Calculated properties

Within DFT (r2SCAN), Ba3Lu4O9 (R3) is found to have an electron mass (in the ab plane) of 0.75 m_e and an electron mass (along c) of 0.40 m_e.